trigonal Cs₂Rb₂Ni₃In₅ [P3̄m1]; DFT-r2SCAN; mass density: 3.66 g/cm³; decomposition energy (negative if stable): 15 meV/atom; cohesion energy: 2.59 eV atom⁻¹; DOS at the Fermi level: 0.46 per eV per atom
cubic Ca₂HgGa [Fm3̄m]; DFT-r2SCAN; mass density: 5.71 g/cm³; decomposition energy (negative if stable): 26 meV/atom; cohesion energy: 2.41 eV atom⁻¹; DOS at the Fermi level: 0.54 per eV per atom
orthorhombic NdTe₂Se [Cmcm]; optB86b-vdW; mass density: 6.87 g/cm³; decomposition energy (negative if stable): -25 meV/atom; DOS at the Fermi level: 0.18 per eV per atom
rhombohedral Na₂CuIr₂S₅ [R3m]; DFT-r2SCAN; mass density: 6.00 g/cm³; decomposition energy (negative if stable): 103 meV/atom; cohesion energy: 4.16 eV atom⁻¹; DOS at the Fermi level: 0.41 per eV per atom